First-principles data

r²SCAN+rVV10 gives Ag2CuPTe4 (I-4) (300 K) a lattice thermal conductivity along the a axis within a single 100 nm grain of 0.49 W/mK, a κL ∥ b (within one 100 nm grain) of 0.49 W/mK and an intragrain lattice thermal conductivity along c for a grain size of 100 nm of 0.39 W/mK.
DFT (r2SCAN) gives Y2CSe (R3m) (300 K) a lattice thermal conductivity along the a axis within a single 100 nm grain of 7.2 W/mK, a κL ∥ b (within one 100 nm grain) of 7.2 W/mK and an intragrain lattice thermal conductivity along c for a grain size of 100 nm of 5.5 W/mK.